Computed values

GaCrGeO6 [P42nm, no. 102]
functional: r²SCAN+U
Pugh's ductility index (B/G): 1.92
longitudinal acoustic velocity: 8.42 km/s
transverse wave speed cT: 4.67 km/s
vm: 5.20 km/s
Debye temperature (ΘD): 731 K
minimum lattice thermal conductivity: 2.2 W/(m K)

AgAu5Zn6 [Immm]
functional: DFT-r2SCAN
remark: metallic, and in good metals electrons carry most of the heat
Pugh's ductility index (B/G): 5.69
longitudinal acoustic velocity: 3.46 km/s
transverse wave speed cT: 1.31 km/s
vm: 1.48 km/s
Debye temperature (ΘD): 177 K
minimum lattice thermal conductivity: 0.54 W/(m K)

Sr3ZnAl3 [C2/m, no. 12]
functional: DFT-r2SCAN
remark: metallic, and in good metals electrons carry most of the heat
Pugh's ductility index (B/G): 1.52
longitudinal acoustic velocity: 4.40 km/s
transverse wave speed cT: 2.61 km/s
vm: 2.89 km/s
Debye temperature (ΘD): 279 K
minimum lattice thermal conductivity: 0.56 W/(m K)

ScFeRh4Ga2 [P4/mmm]
functional: DFT-r2SCAN
remark: metallic, and in good metals electrons carry most of the heat
Pugh's ductility index (B/G): 2.19
longitudinal acoustic velocity: 5.76 km/s
transverse wave speed cT: 3.07 km/s
vm: 3.43 km/s
Debye temperature (ΘD): 423 K
minimum lattice thermal conductivity: 1.1 W/(m K)

BaSn4(PO4)6 [R-3, no. 148]
functional: DFT-r2SCAN
Pugh's ductility index (B/G): 1.30
longitudinal acoustic velocity: 5.79 km/s
transverse wave speed cT: 3.57 km/s
vm: 3.94 km/s
Debye temperature (ΘD): 491 K
minimum lattice thermal conductivity: 1.3 W/(m K)

MgCoRh2 [P4/mmm, no. 123]
functional: DFT-r2SCAN
remark: metallic, and in good metals electrons carry most of the heat
Pugh's ductility index (B/G): 1.92
longitudinal acoustic velocity: 5.60 km/s
transverse wave speed cT: 3.10 km/s
vm: 3.46 km/s
Debye temperature (ΘD): 427 K
minimum lattice thermal conductivity: 1.1 W/(m K)

MgCuZn11 [C2/m]
functional: DFT-r2SCAN
remark: metallic, and in good metals electrons carry most of the heat
Pugh's ductility index (B/G): 5.08
longitudinal acoustic velocity: 3.99 km/s
transverse wave speed cT: 1.57 km/s
vm: 1.78 km/s
Debye temperature (ΘD): 217 K
minimum lattice thermal conductivity: 0.66 W/(m K)

Y6ZnTe3S2 [C2/m, no. 12]
functional: r²SCAN+rVV10
remark: metallic, and in good metals electrons carry most of the heat
Pugh's ductility index (B/G): 1.66
longitudinal acoustic velocity: 4.77 km/s
transverse wave speed cT: 2.76 km/s
vm: 3.06 km/s
Debye temperature (ΘD): 309 K
minimum lattice thermal conductivity: 0.66 W/(m K)

ScPtGa [P-62m, no. 189]
functional: DFT-r2SCAN
remark: metallic, and in good metals electrons carry most of the heat
Pugh's ductility index (B/G): 2.84
longitudinal acoustic velocity: 4.50 km/s
transverse wave speed cT: 2.20 km/s
vm: 2.47 km/s
Debye temperature (ΘD): 285 K
minimum lattice thermal conductivity: 0.74 W/(m K)

Mo3FeNiN [P213]
functional: DFT-r2SCAN
remark: metallic, and in good metals electrons carry most of the heat
Pugh's ductility index (B/G): 2.31
longitudinal acoustic velocity: 6.75 km/s
transverse wave speed cT: 3.54 km/s
vm: 3.96 km/s
Debye temperature (ΘD): 510 K
minimum lattice thermal conductivity: 1.4 W/(m K)

ScMgCu4Ga2 [P4/mmm]
functional: DFT-r2SCAN
remark: metallic, and in good metals electrons carry most of the heat
Pugh's ductility index (B/G): 2.84
longitudinal acoustic velocity: 4.90 km/s
transverse wave speed cT: 2.40 km/s
vm: 2.69 km/s
Debye temperature (ΘD): 331 K
minimum lattice thermal conductivity: 0.92 W/(m K)

Au4Sn3 [I-43d, no. 220]
functional: DFT-r2SCAN
remark: metallic, and in good metals electrons carry most of the heat
Pugh's ductility index (B/G): 14.0
longitudinal acoustic velocity: 2.75 km/s
transverse wave speed cT: 0.70 km/s
vm: 0.80 km/s
Debye temperature (ΘD): 86 K
minimum lattice thermal conductivity: 0.30 W/(m K)

LiFe(HPO3)2 [I-42d, no. 122]
functional: r²SCAN+U
Pugh's ductility index (B/G): 1.83
longitudinal acoustic velocity: 5.80 km/s
transverse wave speed cT: 3.26 km/s
vm: 3.63 km/s
Debye temperature (ΘD): 476 K
minimum lattice thermal conductivity: 1.3 W/(m K)

Ca2Pd3Ga2 [C2/m]
functional: DFT-r2SCAN
remark: metallic, and in good metals electrons carry most of the heat
Pugh's ductility index (B/G): 2.47
longitudinal acoustic velocity: 4.12 km/s
transverse wave speed cT: 2.11 km/s
vm: 2.37 km/s
Debye temperature (ΘD): 262 K
minimum lattice thermal conductivity: 0.64 W/(m K)

C13H14FIN2 [P-1, no. 2]
functional: r²SCAN+rVV10
Pugh's ductility index (B/G): 2.14
longitudinal acoustic velocity: 3.17 km/s
transverse wave speed cT: 1.70 km/s
vm: 1.90 km/s
Debye temperature (ΘD): 262 K
minimum lattice thermal conductivity: 0.79 W/(m K)

ZrIr2 [I41/amd]
functional: DFT-r2SCAN
remark: metallic, and in good metals electrons carry most of the heat
Pugh's ductility index (B/G): 2.08
longitudinal acoustic velocity: 5.03 km/s
transverse wave speed cT: 2.72 km/s
vm: 3.04 km/s
Debye temperature (ΘD): 357 K
minimum lattice thermal conductivity: 0.91 W/(m K)